Q: What does PBEsol give for Fe4V (I4/mmm, No. 139) (remark: doubtful)?
A: The unit cell volume is 112.4 Å³ and the number of formula units Z is 2.

Q: What does r2SCAN+D3(BJ)-ATM give for wurtzite AlP (P63mc)?
A: The unit cell volume (Z = 2) is 81.44 Å³.

Task: estimate the r2SCAN result for IrBiSe (P2_13, No. 198).
Answer: unit cell volume (12 atoms) 255.4 Å³

Q: What does MACE-MPA-0 (machine-learned potential) give for W3Zr3Ge2Si (P-62m, No. 189)?
A: The unit cell volume (9 atoms) is 154.8 Å³.

Q: What does r2SCAN give for CoSn (Pm-3m)?
A: The unit cell volume is 30.84 Å³ and the number of formula units Z is 1.

Task: estimate the PBE result for NbHfCl6 (Fm-3m, No. 225).
Answer: unit cell volume (32 atoms) 957.8 Å³

Task: estimate the PET-OMat-S (machine-learned potential) result for Zn2Cd2S3Se (P3m1, No. 156).
Answer: unit cell volume 192.1 Å³, number of formula units Z 1 and volume per atom 24.01 Å³

Task: estimate the r2SCAN result for Ca3Cu8 (Im-3m).
Answer: unit cell volume 735.2 Å³ and number of atoms in the cell 44

Task: estimate the r2SCAN result for TcBaO3 (Pm-3m, No. 221).
Answer: unit cell volume (Z = 1) 65.60 Å³

Task: estimate the r2SCAN result for Bi2CuMnS5 (Cmc21).
Answer: unit cell volume 793.8 Å³ and number of formula units Z 4

Q: What does LDA give for cubic Sr2Si?
A: The unit cell volume (12 atoms) is 415.6 Å³ and the volume per atom is 34.64 Å³.

Task: estimate the HSE12s+SOC result for Pt5Al3 (Cmmm).
Answer: unit cell volume 229.9 Å³ and number of formula units Z 2

Task: estimate the optB88-vdW result for Bi2S2BrI (Pmm2, No. 25) (remark: doubtful: it relaxed to a cell whose proportions differ from the given one's by over 8%).
Answer: unit cell volume 200.1 Å³, number of atoms in the cell 6 and volume per atom 33.35 Å³

Q: What does SevenNet-l3i5 (machine-learned potential) give for monoclinic Ga2O3?
A: The unit cell volume is 219.1 Å³ and the number of formula units Z is 4.

Q: What does PBEsol give for AcSCl (F-43m, No. 216)?
A: The unit cell volume is 336.8 Å³ and the number of formula units Z is 4.

Task: estimate the BEEF-vdW result for HgPbTe2 (P4/mmm, No. 123).
Answer: unit cell volume 266.6 Å³ and number of atoms in the cell 8

Task: estimate the PBEsol result for PtV2Nb2 (Cm, No. 8).
Answer: unit cell volume 151.1 Å³ and number of formula units Z 2

Q: What does PBEsol give for Pb2O3 (R-3)?
A: The unit cell volume (hexagonal axes) is 501.7 Å³, the number of formula units Z is 6 and the volume per atom is 16.72 Å³.

Task: estimate the r2SCAN result for Cu3TeS2 (Imm2, No. 44).
Answer: unit cell volume 233.4 Å³ and number of atoms in the cell 12

Task: estimate the PBEsol result for C15 Pt2La (Fd-3m).
Answer: unit cell volume 464.3 Å³ and number of formula units Z 8

Q: What does HSEsol give for Ga2Zn2S5 (P1, No. 1)?
A: The unit cell volume is 549.5 Å³, the number of atoms in the cell is 27 and the volume per atom is 20.35 Å³.

Q: What does HSE06 give for AlInAg2SSe3 (P1, No. 1)?
A: The unit cell volume is 204.2 Å³ and the number of atoms in the cell is 8.

Q: What does r2SCAN give for Ta3Sr2O8 (C2/m, No. 12)?
A: The unit cell volume (26 atoms) is 376.5 Å³.

Q: What does r2SCAN give for LaPd6B2 (P6/mmm)?
A: The unit cell volume (Z = 1) is 149.5 Å³.

Task: estimate the r2SCAN result for SnPb2GeP4 (I-4, No. 82).
Answer: unit cell volume 412.2 Å³ and number of formula units Z 2

Q: What does BEEF-vdW give for Sc4As3S (Cmmm)?
A: The unit cell volume (Z = 2) is 321.9 Å³.

Q: What does r2SCAN+rVV10 give for AcFrPo2 (Fm-3m, No. 225)?
A: The unit cell volume (Z = 4) is 647.5 Å³ and the volume per atom is 40.47 Å³.

Task: estimate the PET-OMat-S (machine-learned potential) result for TaAg3Se2Te2 (Cmm2, No. 35).
Answer: unit cell volume (16 atoms) 516.6 Å³

Task: estimate the r2SCAN result for BiZnK (P6_3/mmc, No. 194).
Answer: unit cell volume (6 atoms) 201.4 Å³

Q: What does SevenNet-0 (machine-learned potential) give for AlRu8W3 (R3m, No. 160)?
A: The unit cell volume (hexagonal axes) is 551.3 Å³ and the number of formula units Z is 3.

Task: estimate the PBEsol result for AuAgMg4Ba2Si2 (Amm2, No. 38).
Answer: unit cell volume 484.2 Å³ and number of formula units Z 2

Q: What does B3LYP give for MgTe2O5 (Pbcn, No. 60)?
A: The unit cell volume is 486.4 Å³, the number of formula units Z is 4 and the volume per atom is 15.20 Å³.